Simulation summary

We ran r2SCAN+U+rVV10 on NiInCl3 (P63/mmc) and found that its volume of the conventional unit cell is 232.0 Å³ and its number of formula units Z is 2.
When SrMgAg2In2 (#164) is calculated with MS1, the volume of the conventional unit cell is 148.9 Å³ and the number of formula units Z is 1.
When Rb3AuPb4 (Pmmn) is calculated with r2SCAN+rVV10, the volume of the conventional unit cell is 637.4 Å³ and the number of formula units Z is 2.
We ran r2SCAN on Hf2Ni2AlSb (I-42d) and found that its volume of the conventional unit cell is 428.6 Å³ and its number of atoms in the cell is 24.
We ran r2SCAN+D4 on skutterudite PrRu4P12 and found that its volume of the conventional unit cell (Z = 2) is 522.6 Å³.
We ran r2SCAN+D3(BJ) on InGa7Te3Se5 (#156) and found that its volume of the conventional unit cell is 435.8 Å³, its number of formula units Z is 1 and its volume per atom is 27.24 Å³.
When Al3P2Sb (#119) is calculated with WC, the volume of the conventional unit cell is 276.9 Å³ and the number of formula units Z is 2.
When FeCoPdNi (#10) is calculated with PBEsol, the volume of the conventional unit cell is 47.59 Å³ and the number of formula units Z is 1.
When ordered TiNb0.5Ta1.5N3 (#146) is calculated with r2SCAN, the volume of the conventional unit cell (hexagonal axes, 36 atoms) is 377.1 Å³.
When NbMo (#221) is calculated with r2SCAN, the volume of the conventional unit cell (2 atoms) is 33.36 Å³ and the volume per atom is 16.68 Å³.
We ran r2SCAN on CuGeBi (#156) and found that its volume of the conventional unit cell (3 atoms) is 66.40 Å³ and its volume per atom is 22.13 Å³.
We ran PET-MAD-S 1.6+D3(BJ) (machine-learned potential) on W2Se3Te (#164) and found that its volume of the conventional unit cell is 262.1 Å³, its number of formula units Z is 2 and its volume per atom is 21.84 Å³.
We ran rVV10 on ordered W0.75Mo0.25Te2 (#187) and found that its volume of the conventional unit cell is 319.2 Å³, its number of atoms in the cell is 12 and its volume per atom is 26.60 Å³.
We ran r2SCAN on Ir2MnGa (Fm-3m) and found that its volume of the conventional unit cell is 221.8 Å³ and its number of atoms in the cell is 16.
When MgTaN2 (I41/amd) is calculated with r2SCAN, the volume of the conventional unit cell is 162.6 Å³ and the number of formula units Z is 4.
When TiCo (Pnma) is calculated with r2SCAN, the volume of the conventional unit cell (8 atoms) is 103.9 Å³.
We ran r2SCAN+rVV10 on CsRb2TaTe5 (P21) and found that its volume of the conventional unit cell is 673.7 Å³, its number of atoms in the cell is 18 and its volume per atom is 37.43 Å³.
We ran HSE06 on Y3IrO6 (#148) and found that its volume of the conventional unit cell (hexagonal axes) is 819.0 Å³, its number of formula units Z is 6 and its volume per atom is 13.65 Å³.
When ScAl3O6 (#8) is calculated with CHGNet 0.3.0+D3(BJ) (machine-learned potential), the volume of the conventional unit cell is 193.5 Å³ and the number of atoms in the cell is 20.
When SrCuBiS3 (#63) is calculated with MACE-MPA-0 (machine-learned potential), the volume of the conventional unit cell is 562.2 Å³ and the number of formula units Z is 4.
When Li4RaSb2 (#166) is calculated with PBEsol, the volume of the conventional unit cell (hexagonal axes, Z = 3) is 521.5 Å³.
When CdHgCu4Si2Se8 (Pm) is calculated with PBEsol, the volume of the conventional unit cell is 353.0 Å³, the number of formula units Z is 1 and the volume per atom is 22.06 Å³.
When SbFeO3 (#62) is calculated with PET-OMat-S (machine-learned potential) (remark: not the ground state), the volume of the conventional unit cell (Z = 4) is 241.6 Å³.
We ran MACE-MPA-0 (machine-learned potential) on ordered In0.5Ga1.5O3 (#8) and found that its volume of the conventional unit cell is 237.5 Å³ and its number of atoms in the cell is 20.